Calculated properties

Crystal, Space group, Functional, Result
BiPtAlSe4, "Pnma, no. 62", r2SCAN+rVV10, volume of the unit cell 718.5 Å³; number of formula units Z 4; volume per atom 25.66 Å³
PbCuScSeS2, Cmcm, r2SCAN, volume of the unit cell (24 atoms) 507.6 Å³
In3AlP4, R3m, PET-OMAD-S (machine-learned potential), "volume of the unit cell (hexagonal axes, 24 atoms) 578.3 Å³"
α-calcium, -, PBE, volume of the unit cell 168.9 Å³; number of atoms in the cell 4
Cs2PaUSe6, "Fm-3m, no. 225", r2SCAN+rVV10, volume of the unit cell (Z = 4) 1312 Å³
TaCoNiGa, "F-43m, no. 216", r2SCAN, volume of the unit cell 208.8 Å³; number of atoms in the cell 16
Pb2PdTeO6, "R-3, no. 148", r2SCAN, volume of the unit cell (hexagonal axes) 409.8 Å³; number of atoms in the cell 30
BaNiC2, "P41, no. 76", r2SCAN+rVV10, volume of the unit cell (Z = 4) 246.9 Å³; volume per atom 15.43 Å³